{"formula": "Zr4AlC2P", "sg": "No. 187", "xc": "r2SCAN", "shear modulus [GPa]": 103, "E-modulus [GPa]": 250, "Poisson's ratio (μ)": 0.22, "volumetric mass density [g/cc]": 5.58, "K [GPa]": 147, "universal anisotropy index A^U": 0.04}
{"formula": "Hf4CO", "sg": "No. 109", "xc": "r2SCAN", "interband part of Im ε(ω) at a photon energy of 3 eV": 11, "interband part of Im ε(ω) at a photon energy of 5 eV": 8.8}
{"formula": "high-pressure clinoenstatite (magnesium metasilicate)", "case": "As incorporated on the Si sublattice, 1-in-8 replacement", "xc": "r2SCAN+rVV10", "remark": "doubtful: it includes the strain energy of another functional's geometry", "energy of substitution [eV]": 6.72}
{"formula": "Na3Sc2SbSe6", "sg": "No. 12", "xc": "HSE06", "calculated direct gap Eg^dir [eV]": 2.73, "calculated SOC-corrected band gap [eV]": 2.38, "calculated min. direct gap (incl. SOC) [eV]": 2.68}
{"formula": "AsPSe3", "sg": "No. 46", "xc": "r2SCAN+rVV10", "rate of change of the band gap with pressure [meV/GPa]": -357, "calculated V(dE_g/dV) [eV]": 1.95, "calculated hydrostatic deformation potential of the lowest direct gap (dE/d ln V) [eV]": 1.00, "K [GPa]": 5.4}
{"formula": "C34H24N6O10Zn2", "sg": "No. 2", "xc": "r2SCAN+rVV10", "effective mass of electrons at an angle of 18° to the crystallographic b axis [m0]": 7.4, "electron effective mass me* at 25° to [10−1] [m0]": 9.2, "electron effective mass me* at 10° to [1−11] [m0]": 20}
{"formula": "Ba6NiPdAu2 intermetallic", "sg": "No. 146", "xc": "r2SCAN", "K0 [GPa]": 21}
{"formula": "S-doped TiSi(010)/Si(110) interface (S on Si site)", "case": "incorporated dose: 1.59x10^14 at/cm2", "xc": "r2SCAN", "remark": "an idealized interface; this method failed its lab check", "dopant-induced shift of the electron Schottky barrier [eV]": -0.05}